DFT results

According to r2SCAN meta-GGA, In2Ge2O7 (Fd-3m) (-1.5% biaxial strain in the (111) plane) has a mean electron mass of 0.23 m_e.
According to r2SCAN+U, Rb3Ag2NpBr9 (P-3m1, #164) has an energy of formation of -1.5 eV/atom.
At the r2SCAN+rVV10 level, protactinium (101) with a tin (100) overlayer, coincidence cell 4 shows a work of separation of 2.44 J/m², a shortest distance across of 3.07 Å and a contact potential of 0.500 eV.
According to r2SCAN+SOC, holes in Zn2Sn2SbAs3 (C2) (remark: The undoped crystal's own electrons and holes change the coefficient by 10 μV/K or more up to 10¹⁸ per cm³ at 300 K, up to 10¹⁹ at 600 K and up to 10¹⁹ at 900 K, and the second set's often at heavier doping and lower temperature too. Those values, of which some even have their sign reversed, hang on the gap, and on giving electrons and holes the same relaxation time. r2SCAN usually makes a gap too narrow. HSE06 gives these bands a gap of 0.46 eV) has a Seebeck coefficient at 600 K (doping 1e+18 per cm³) of -22 μV/K, a Seebeck coefficient at 600 K (doping 1e+19 per cm³) of 258 μV/K, a Seebeck coefficient at 600 K (doping 1e+20 per cm³) of 155 μV/K and a Seebeck coefficient at 600 K (doping 1e+21 per cm³) of 66 μV/K.
At the r2SCAN meta-GGA level, CoNiBe2 (I4/mmm, #139) shows a shear modulus of 143 GPa and a Young's modulus of 349 GPa.
At the r2SCAN meta-GGA level, delta′-LiAl3 (Pm-3m, #221) shows an electrons per atom (filled shells, Al 3p) of 2.2 and a band centre from the Fermi level (filled shells, Al 3p) of -3.66 eV.
At the r2SCAN+rVV10 with HSE06 band edges level, interstitial H (H(i)) in InSe3 (P1, #1) (in the growth regime where the defect forms most readily) (remark: further charges may be stable) shows a formation energy with Fermi level in mid gap of 0.93 eV.
At the r2SCAN meta-GGA level, Ba4Ni3C5 (C2/m, #12) shows a volume of 20 Å³/atom.